{"compound": "triclinic C19H30I2N5Rh", "space_group": "#1", "method": "r2SCAN+rVV10", "mean electron mass [electron masses]": 18.00}
{"compound": "rhombohedral Pb3HgSe3Te", "space_group": "#160", "method": "r2SCAN+rVV10", "mean electron mass [electron masses]": 0.19}
{"compound": "trigonal NaTlTcCl6", "space_group": "#163", "method": "r2SCAN+rVV10", "mean electron mass [electron masses]": 8.40}
{"compound": "hexagonal SrCoOSe", "space_group": "#186", "method": "r²SCAN", "mean electron mass [electron masses]": 5.30}
{"compound": "CaSnV2O8", "space_group": "C2/m", "method": "r²SCAN", "mean electron mass [electron masses]": 2.90}
{"compound": "trigonal diarsenic triselenide", "space_group": "#164", "system": "sheet, 1-layer", "method": "DFT-LDA", "mean electron mass [electron masses]": 0.10}
{"compound": "In3UBr7", "space_group": "P1", "method": "r2SCAN+U", "mean electron mass [electron masses]": 22.00}
{"compound": "cubic In8SbAs7", "space_group": "#216", "method": "HSE06 + SOC", "mean electron mass [electron masses]": 0.02}
{"compound": "monoclinic Cd3Zn3S2Se4", "space_group": "#8", "method": "GGA-PBEsol", "mean electron mass [electron masses]": 0.09}
{"compound": "Sr2MgAs2", "space_group": "Ibam", "method": "r2SCAN+rVV10", "mean electron mass [electron masses]": 0.46}
{"compound": "K4BiF", "space_group": "Cmcm", "method": "r2SCAN+rVV10", "mean electron mass [electron masses]": 0.17}
{"compound": "monoclinic Rb2KErCl6", "space_group": "#14", "method": "r2SCAN+rVV10", "mean electron mass [electron masses]": 3.40}
{"compound": "hexagonal Rb2NaP", "space_group": "#194", "method": "HSE", "mean electron mass [electron masses]": 0.16}
{"compound": "tetragonal Li2EuGeO4", "space_group": "#121", "method": "r²SCAN", "mean electron mass [electron masses]": 0.62}
{"compound": "monoclinic TlCa2AcSe4", "space_group": "#10", "method": "r2SCAN+rVV10", "mean electron mass [electron masses]": 0.51}
{"compound": "Ca2UN3", "space_group": "Immm", "method": "r²SCAN", "mean electron mass [electron masses]": 1.40}
{"compound": "monoclinic ZnTi2Sn2O7", "space_group": "#15", "method": "r2SCAN+rVV10", "mean electron mass [electron masses]": 1.00}
{"compound": "triclinic C20H17F5N2O2", "space_group": "#1", "method": "r2SCAN+rVV10", "mean electron mass [electron masses]": 1.40}
{"compound": "cubic FrTaN2", "space_group": "#227", "method": "r²SCAN", "mean electron mass [electron masses]": 0.48}
{"compound": "orthorhombic CsNa2LiH4", "space_group": "#63", "method": "r²SCAN", "mean electron mass [electron masses]": 1.00}
{"compound": "LiO", "space_group": "Cmce", "method": "DFT-LDA", "remark": "doubtful: it relaxed to a cell whose proportions differ from the given one's by over 8%", "mean electron mass [electron masses]": 1.64}
{"compound": "tetragonal magnesium dicarbide", "space_group": "#136", "system": "+0.75% (110) biaxial strain", "method": "r²SCAN", "mean electron mass [electron masses]": 0.43}
{"compound": "rhombohedral ZnIn4P4S", "space_group": "#160", "method": "GGA-PBEsol", "mean electron mass [electron masses]": 0.06}
{"compound": "β-silver monoiodide", "space_group": "#186", "method": "r2SCAN+rVV10", "mean electron mass [electron masses]": 0.21, "experimental value": "AgI (phase not stated): electron mass = 0.53 m_e (weighted average over directions)"}